Computed values

When TbMn₂Si₂ (terbium manganese silicide) in I4/mmm is calculated with DFT (PBEsol) (remark: 4f moments left out), the net moment is 0.00 μB/formula unit.
We ran DFT (r2SCAN) on Li₂NdSb₂ (lithium neodymium antimonide) in P4/nmm (remark: 4f moments left out) and found that its net magnetic moment per formula unit is 0.00 μB.
When Ti₅TaC₄ (titanium tantalum carbide) in C2/m is calculated with DFT (r2SCAN), the net moment is 0.00 μB per formula unit.
We ran r2SCAN+U on FeB2O4 in P-1 and found that its magnetic moment is 0.00 μB per formula unit.
When KTiCl₃ (potassium titanium chloride) in P6₃/mmc is calculated with SCAN (remark: doubtful; other calculations of this phase find no net moment), the magnetic moment is 1.18 μB per formula unit.
When Sr₂FeSnO₆ (strontium iron tin oxide) in P2₁/c is calculated with r2SCAN+U, the total spin moment is 4.0 μB per formula unit.
We ran DFT (r2SCAN) on LiNbO3-type MgTiO3 in R3c and found that its magnetic moment is 0.00 μB/formula unit.
We ran DFT (r2SCAN) on TaVTc₂ intermetallic in Fm-3m and found that its net magnetic moment is 0.00 μB/formula unit.
We ran DFT (r2SCAN) on X2-Sc2SiO5 in C2/c and found that its total magnetic moment is 0.00 μB per formula unit.
We ran r2SCAN+rVV10 on SnVF₈ (tin vanadium fluoride) in C2/m and found that its magnetic moment is 0.00 μB per formula unit.
When sodium metathioborate (NaBS₂) in R-3c is calculated with r2SCAN+rVV10, the magnetic moment is 0.00 μB per formula unit.
When aluminium antimonide (AlSb) is calculated with hybrid DFT (HSE06), the magnetic moment is 0.00 μB per formula unit.
We ran DFT (PBEsol) on Li4CoSn2S7 in C2 (remark: another spin order may be lower) and found that its magnetic moment per formula unit is 3.00 μB.
When NaCr₂O₄ (sodium chromium oxide) in C2/m is calculated with DFT (r2SCAN), the total magnetic moment is 5.00 μB per formula unit.
We ran DFT (r2SCAN) on cubic lanthanum orthochromite (remark: not the ground state) and found that its magnetic moment is 3.0 μB per formula unit.
We ran hybrid DFT (HSE06) on Na₂V₂Br₅Cl in Amm2 (remark: not the ground state; doubtful: two programs disagree under PBEsol) and found that its magnetic moment is 6.0 μB/formula unit.
When Cr₂SeTe in P4mm is calculated with LDA (VWN), the magnetic moment per formula unit is 0.41 μB.
We ran r2SCAN0 on L21 Ru₂MnSi (remark: in its own antiferromagnetic order) and found that its net magnetic moment per formula unit is 0.00 μB.
We ran HSE06+D3 on Ti8OsCu2Te in C2/m and found that its total spin moment is 0.00 μB per formula unit.
When CuAuBi2 in P-3m1 is calculated with DFT (r2SCAN), the total magnetic moment per formula unit is 0.00 μB.
When Co₃Si (cobalt silicide) in I4/mcm is calculated with DFT (r2SCAN), the net moment is 0.94 μB/formula unit.
When Mg₄CdZnSbAs₃ in P3m1 is calculated with DFT (r2SCAN), the total magnetic moment per formula unit is 0.00 μB.
We ran DFT (r2SCAN) on Li₃Ni₃Ge₂ (lithium nickel germanide) in P-4m2 and found that its total spin moment is 0.00 μB/formula unit.
We ran r2SCAN+rVV10 on Tl3Ce2YSe6 in C2/m and found that its magnetic moment is 2.00 μB/formula unit.
When Na₂MnSnSe₄ (sodium manganese tin selenide) in I-4 is calculated with r2SCAN+rVV10, the total spin moment is 0.00 μB per formula unit.
We ran r2SCAN+rVV10 on Rb₄PaNp₃S₈ (rubidium protactinium neptunium sulfide) in R-3m and found that its magnetic moment is 14.00 μB per formula unit.
When B1 scandium monoantimonide is calculated with DFT (r2SCAN), the magnetic moment per formula unit is 0.00 μB.
We ran hybrid DFT (HSE06) on KCa₂CuV₂O₈ in P-1 and found that its net magnetic moment per formula unit is 0.00 μB.
We ran r2SCAN+rVV10 on TlInF₂ (thallium indium fluoride) in P2₁/m and found that its total magnetic moment is 0.00 μB/formula unit.
When Rb₃NaIr₂O₈ (rubidium sodium iridium oxide) in C2/m is calculated with DFT (r2SCAN), the magnetic moment is 0.00 μB/formula unit.
We ran DFT (r2SCAN) on VAu intermetallic in P4/nmm and found that its net magnetic moment per formula unit is 0.00 μB.
When KAlP₂S₆ in Fdd2 is calculated with DFT (r2SCAN), the net moment is 0.00 μB/formula unit.